First-principles data

crystal & symmetry & functional & L* value & a* coordinate in CIELAB color space & CIELAB yellow-blue coordinate b* & chroma (C*$_{ab}$) \\
\hline
Mg-Zn-In compound Mg$_{2}$ZnIn$_{2}$ & Amm2 & DFT-r2SCAN & 94 & -1 & 0.00 & 1 \\
La-Pt-Al-Sn compound La$_{2}$Pt$_{3}$Al$_{4}$Sn & P$\bar{4}$m2 & DFT-r2SCAN & 76 & 4 & 0.00 & 4 \\
Hf2Zr2Ni2In5 & P2/m & DFT-r2SCAN & 77 & 0.00 & 1 & 1 \\
Ta$_{4}$SiC$_{2}$ & Cmcm & DFT-r2SCAN & 79 & -2 & 5 & 5 \\
magnesium ruthenium arsenide (Mg$_{2}$Ru$_{2}$As) & P4/mbm & DFT-r2SCAN & 76 & 1 & 6 & 6 \\
Ta-Mn-Ni compound TaMnNi$_{2}$ & P4/mmm & DFT-r2SCAN & 81 & -3 & 0.00 & 3 \\
Zr-In compound Zr$_{5}$In & P$\bar{6}$2m & DFT-r2SCAN & 82 & 0.00 & 4 & 4 \\
Hf-Pt compound Hf$_{3}$Pt$_{4}$ & R$\bar{3}$ & DFT-r2SCAN & 76 & -2 & 8 & 8 \\
TaFe4 & I4/m & DFT-r2SCAN & 78 & 0.00 & 0.00 & 0.00 \\
Ti-Ta-Zn compound TiTaZn$_{4}$ & F$\bar{4}$3m & DFT-r2SCAN & 77 & -1 & 4 & 5 \\
La-Ir-In compound La$_{3}$Ir$_{8}$In & R3m & DFT-r2SCAN & 83 & 2 & 4 & 5 \\
YVFe2 & P4/mmm & DFT-r2SCAN & 80 & 2 & 2 & 3 \\
Ti-Ni-Rh compound Ti$_{2}$NiRh$_{5}$ & Pbam & DFT-r2SCAN & 84 & 4 & -5 & 6 \\
Al$_{2}$CuRh$_{2}$MnTi$_{2}$ & P$\bar{4}$m2 & DFT-r2SCAN & 79 & 1 & 2 & 2 \\
lithium mercury iodide (LiHg$_{2}$I) & Cmcm & r2SCAN+rVV10 & 75 & 2 & 0.00 & 2 \\
Y-Rh-Al compound YRh$_{2}$Al$_{2}$ & P4/nmm & DFT-r2SCAN & 79 & 1 & -4 & 4 \\